First-principles data

rhombohedral CeHfFe2H6 (cerium hafnium iron hydride) (space group R-3m) | r²SCAN | Fe 3d electron count per atom (filled states): 6.9 | Fe 3d-band center vs. VBM (occupied states): -1.69 eV | H 1s electron count per atom (filled states): 1.1 | H 1s-band center vs. VBM (occupied states): -5.37 eV